DFT-r2SCAN gives ThIr5 (P6/mmm) a unit-cell volume of 105.7 Å³ and a number of formula units Z of 1.

r2SCAN+rVV10 predicts that C17H13FO2 (P-1) has a unit-cell volume (66 atoms) of 605.2 Å³.

PET-MAD-S 1.6 (machine-learned potential) predicts that Ba3 Mo1 O6 (#12) has a unit-cell volume (20 atoms) of 337.1 Å³.

DFT-PBEsol predicts that Cd3 Mg1 O4 (#215) has a unit-cell volume of 119.4 Å³, a number of formula units Z of 1 and a volume per atom of 14.93 Å³.

DFT-r2SCAN gives Sn2OF2 (P42/nmc) a unit-cell volume of 345.2 Å³, a number of formula units Z of 4 and a volume per atom of 17.26 Å³.

DFT-PBE gives TaSbO5 (Amm2) a unit-cell volume (Z = 2) of 201.2 Å³.

DFT-r2SCAN gives white tin (Sn) a unit-cell volume of 110.3 Å³, a number of atoms in the cell of 4 and a volume per atom of 27.57 Å³.

DFT-r2SCAN gives Ca2 H7 Rh1 (#225) a unit-cell volume (40 atoms) of 380.0 Å³.

r2SCAN+rVV10 predicts that Ca2 H1 Na4 (#164) has a unit-cell volume (Z = 1) of 227.2 Å³ and a volume per atom of 32.46 Å³.

PBE0 gives K2NiF4-type Ca2SiO4 (I4/mmm) a unit-cell volume of 147.8 Å³ and a number of atoms in the cell of 14.

PET-OMat-S (machine-learned potential) gives Hg2 S5 Se2 Zn5 (#160) a unit-cell volume (hexagonal axes, Z = 3) of 965.8 Å³.

DFT-r2SCAN gives B2 YRh (#221) a unit-cell volume (Z = 1) of 39.84 Å³.

DFT-r2SCAN gives In1 La1 N2 (#123) a unit-cell volume (4 atoms) of 64.05 Å³ and a volume per atom of 16.01 Å³.

DFT-r2SCAN predicts that Cu1 Pt2 Se4 (#227) has a unit-cell volume (Z = 8) of 1151 Å³.

MACE-MPA-0 (machine-learned potential) predicts that Mg4 O8 Pb1 Si1 (#216) has a unit-cell volume (56 atoms) of 624.1 Å³ and a volume per atom of 11.14 Å³.

DFT-PBEsol predicts that Ag1 In1 S1 Te1 (#160) has a unit-cell volume (hexagonal axes) of 270.7 Å³ and a number of atoms in the cell of 12.

PET-MAD-S 1.6 (machine-learned potential) predicts that C49 HfSi2 (Cmcm) has a unit-cell volume (Z = 4) of 193.4 Å³ and a volume per atom of 16.11 Å³.

SevenNet-0 (machine-learned potential) predicts that Cl1 Cs2 N3 (#127) has a unit-cell volume (Z = 2) of 335.0 Å³.

DFT-r2SCAN predicts that δ-Sb2Te has a unit-cell volume (9 atoms) of 297.2 Å³ and a volume per atom of 33.02 Å³.

PET-MAD-S 1.6 (machine-learned potential) predicts that In2AlTe4 (I-4) (remark: doubtful: it relaxed to a cell whose proportions differ from the given one's by over 8%) has a unit-cell volume of 499.3 Å³, a number of formula units Z of 2 and a volume per atom of 35.67 Å³.

DFT-HSE06 gives Al4 Cd1 S1 Sb4 (#160) a unit-cell volume (hexagonal axes) of 859.1 Å³, a number of atoms in the cell of 30 and a volume per atom of 28.64 Å³.

DFT-r2SCAN predicts that NiAs-type CrSe (#194) has a unit-cell volume (Z = 2) of 77.00 Å³.

MACE-MPA-0 (machine-learned potential) predicts that O6 Sr2 Ti1 Zr1 (#127) has a unit-cell volume (20 atoms) of 265.6 Å³.

DFT-PBEsol predicts that O4 Si1 Zr1 (#216) has a unit-cell volume of 561.9 Å³, a number of formula units Z of 4 and a volume per atom of 23.41 Å³.

DFT-r2SCAN gives Cu1 Te2 Y1 (#156) a unit-cell volume of 112.6 Å³, a number of formula units Z of 1 and a volume per atom of 28.16 Å³.

PET-MAD-S 1.6 (machine-learned potential) gives Ge2 Pb1 Se3 (#164) a unit-cell volume (6 atoms) of 148.6 Å³ and a volume per atom of 24.77 Å³.

optB86b-vdW gives Bi2O2S (P4/nmm) a unit-cell volume (Z = 2) of 189.8 Å³.

r2SCAN+rVV10 gives Cs1 Sc1 Se1 Te1 (#164) a unit-cell volume of 255.8 Å³, a number of atoms in the cell of 8 and a volume per atom of 31.97 Å³.

SevenNet-0 (machine-learned potential) gives Cr1 Fe2 S4 (#2) a unit-cell volume of 103.1 Å³, a number of atoms in the cell of 7 and a volume per atom of 14.72 Å³.

GAM predicts that In1 Pb1 Ru1 (#74) has a unit-cell volume of 289.9 Å³, a number of atoms in the cell of 12 and a volume per atom of 24.16 Å³.

revPBE gives Ag1 Al2 Pd1 (#225) a unit-cell volume of 253.0 Å³, a number of formula units Z of 4 and a volume per atom of 15.81 Å³.

DFT-PBE predicts that Ga2 Pd3 Pt3 (#69) has a unit-cell volume (32 atoms) of 485.9 Å³.